First-principles data

## Cu2HgSnTeS3 (Cm)
r²SCAN results
elastic modulus c11: 104 GPa
elastic modulus c12: 33.3 GPa
elastic modulus c13: 53.8 GPa
elastic modulus c22: 97.7 GPa
elastic modulus c23: 55.1 GPa
elastic modulus c33: 83.8 GPa